Calculated properties

orthorhombic Y₃TaO₇(001) (space group No. 63), outermost layer Y₂O₃, subsurface 2 O, from the bulk band edges by DFT-r2SCAN => E_vac − E_CBM 0.6 eV
anti-Ruddlesden-Popper Ba4Sb2O (space group I4/mmm), (001) surface, ending in Ba over Sb, from the bulk band edges by r2SCAN+rVV10 => E_vac − E_CBM 2.7 eV
rhombohedral YLuO₃(0001) (space group No. 148), slab thickness = 19.8 Å by DFT-PBEsol => E_vac − E_CBM 1.1 eV
tetragonal Mg₄CdS₅(100) (space group No. 119), outermost layer Mg₄CdS₅, subsurface Mg₄CdS₅, from the bulk band edges by DFT-HSE06 => E_vac − E_CBM 3.2 eV
orthorhombic La₂MgZnSe₅(010) (space group No. 36), outermost layer Se, subsurface Se, from the bulk band edges by DFT-r2SCAN => E_vac − E_CBM 4.6 eV
double perovskite Ba₂CoMoO₆(100), outermost layer half a plane of Ba, subsurface O, from the bulk band edges by r2SCAN+U => E_vac − E_CBM 1.2 eV
orthorhombic Ba₂CaWN₄(001) (space group No. 70), outermost layer Ba, subsurface Ca, from the bulk band edges by DFT-HSE06 => E_vac − E_CBM -0.3 eV
β-antimony dioxide(100) (space group No. 15), outermost layer half a plane of Sb, subsurface O, from the bulk band edges by DFT-HSE06 => E_vac − E_CBM 3.0 eV